First-principles data

- Zn2NiV3O8 in C2: HSE06 calculated band gap 1.84 eV
- germanium nitride in P31c: HSE06 calculated least direct gap 3.85 eV